Calculated properties

compound, symmetry, theory, remark, result
ZnBC, P-6m2, PET-OMat-S (machine-learned potential), -, cell volume V 29.93 Å³; number of atoms in the cell 3
SnGe3S4Se4, P222, PET-MAD-S 1.6+D3(BJ) (machine-learned potential), doubtful: it relaxed to a cell whose proportions differ from the given one's by over 8%, cell volume V (12 atoms) 348.5 Å³